Computed values

Within r2SCAN+U+rVV10, monoclinic PbMgMn2Cl8 (P2/m, monoclinic) is found to have a splitting between the top valence band and the next same-spin band of 0.06 eV.

monoclinic SnTc(PO4)2 (C2/m, monoclinic) was studied in DFT-r2SCAN, where its splitting between the top valence band and the next same-spin band equals 0.07 eV.

triclinic NaCuCl3 (P-1, triclinic) was studied in r2SCAN+rVV10, where its splitting between the top valence band and the next same-spin band equals 0.12 eV.

Within r2SCAN+rVV10, triclinic C30H24CoN4O14 (P-1, triclinic) is found to have a splitting between the top valence band and the next same-spin band of 0.08 eV and an energy spacing ΔE between the α- and β-spin valence-band tops of 0.44 eV.

monoclinic CsLiMoF6 (C2, monoclinic) was studied in r2SCAN+U, where its splitting between the top valence band and the next same-spin band equals 0.00 eV and its energy spacing ΔE between the α- and β-spin valence-band tops equals 2.82 eV.

orthorhombic Li2Nb(PO4)2 (Pnnm, orthorhombic) was studied in DFT-r2SCAN, where its splitting between the top valence band and the next same-spin band equals 0.00 eV.

orthorhombic lithium nickel phosphate (Cmcm, orthorhombic) was studied in r2SCAN+U, where its splitting between the top valence band and the next same-spin band equals 0.31 eV.

Within DFT-r2SCAN, monoclinic Ce2SbS5Br (P21/c, monoclinic) is found to have a splitting between the top valence band and the next same-spin band of 0.00 eV and an energy spacing ΔE between the α- and β-spin valence-band tops of 1.13 eV.

triclinic CrSn(BO3)2 (P-1, triclinic) was studied in r2SCAN+U, where its splitting between the top valence band and the next same-spin band equals 1.01 eV.

Within r2SCAN+rVV10, triclinic C9H10Cl2CuN2 (P-1, triclinic) is found to have a splitting between the top valence band and the next same-spin band of 0.03 eV.

Within r2SCAN+U, NiAlCrO4 (P4122) is found to have a splitting between the top valence band and the next same-spin band of 0.00 eV.

Within r2SCAN+U+rVV10, Cs2MnCl4F2 (I4/mmm) is found to have a splitting between the top valence band and the next same-spin band of 0.40 eV.

Within DFT-r2SCAN, K2InPuF8 (I-4m2) is found to have a splitting between the top valence band and the next same-spin band of 0.21 eV.

rhombohedral Rb4La3PuSe8 (R-3m, rhombohedral) was studied in r2SCAN+rVV10, where its splitting between the top valence band and the next same-spin band equals 0.08 eV and its energy spacing ΔE between the α- and β-spin valence-band tops equals 1.02 eV.

Within r2SCAN+U, triclinic SnVO(PO4) (P-1, triclinic) is found to have a splitting between the top valence band and the next same-spin band of 0.63 eV.

Within r2SCAN+U, K3NiF6 (I4/m) is found to have a splitting between the top valence band and the next same-spin band of 0.90 eV.

monoclinic NaSr2IrO6 (P21/c, monoclinic) was studied in DFT-r2SCAN, where its splitting between the top valence band and the next same-spin band equals 0.00 eV.

tetragonal CsEuI2Cl (P4/mbm, tetragonal) was studied in r2SCAN+rVV10, where its splitting between the top valence band and the next same-spin band equals 0.02 eV.

Within r2SCAN+U, doubly ordered perovskite NaYNiWO6 is found to have a splitting between the top valence band and the next same-spin band of 0.00 eV.

K2TaF8 (P-1) was studied in DFT-r2SCAN, where its splitting between the top valence band and the next same-spin band equals 0.19 eV and its energy spacing ΔE between the α- and β-spin valence-band tops equals 0.46 eV.

triclinic Na2Cu5Si4O14 (P-1, triclinic) was studied in DFT-r2SCAN, where its splitting between the top valence band and the next same-spin band equals 0.01 eV.

triclinic Rb2PuI4Cl2 (P-1, triclinic) was studied in r2SCAN+rVV10, where its splitting between the top valence band and the next same-spin band equals 0.05 eV.

Within DFT-r2SCAN, orthorhombic InCmS3 (Pmc21, orthorhombic) is found to have a splitting between the top valence band and the next same-spin band of 0.05 eV.

rhombohedral Mg2NiWO6 (R3, rhombohedral) was studied in r2SCAN+U, where its splitting between the top valence band and the next same-spin band equals 0.01 eV.